Computed values

mercury molybdenum oxide (HgMoO4) in C2/c, -1.2% biaxial strain in the (100) plane by HSE06+BSE => EB of the lowest-lying direct exciton 0.546 eV, refractive index at 589 nm including excitonic effects 2.396
potassium lanthanum oxide (KLaO2) in P63/mmc by HSE06+BSE (remark: doubtful) => EB of the lowest-lying direct exciton 0.787 eV, lowest bright exciton energy 4.514 eV, refractive index at 589 nm including excitonic effects 1.933
cadmium titanium chloride (CdTiCl6) in R-3 by HSE06+BSE => EB of the lowest-lying direct exciton 1.018 eV, lowest bright exciton energy 2.402 eV, strong optical absorption onset E_onset at 10 μm⁻¹ 2.349 eV
F3Na3O3Te in R3, at 12 GPa by HSE06+BSE => EB of the lowest-lying direct exciton 2.243 eV, lowest bright exciton energy 3.212 eV, refractive index at 589 nm including excitonic effects 1.669
Br2OS in P21/c, at 1 GPa by HSE06+BSE => EB of the lowest-lying direct exciton 1.223 eV, lowest bright exciton energy 2.405 eV
ClHK2O in P21/m, +1% uniaxial strain along [001] by HSE06+BSE => EB of the lowest-lying direct exciton 1.323 eV, lowest bright exciton energy 4.167 eV, refractive index at 589 nm including excitonic effects 1.682
CH4 in I-43m, at 2 GPa by HSE06+BSE => EB of the lowest-lying direct exciton 1.596 eV, lowest bright exciton energy 8.285 eV, refractive index at 589 nm including excitonic effects 1.617
C16H11ClO in P1 by HSE06+BSE => EB of the lowest-lying direct exciton 1.860 eV, lowest bright exciton energy 2.273 eV